First-principles data

| Formula | Method | Remark | Interface separation energy [J m⁻²] |
|---|---|---|---|
| Fm-3m Rh(100) on R-3m NaYS2(10-14), fit 3 | r2SCAN+rVV10 | this method failed a lab check: work of separation | 1.82 |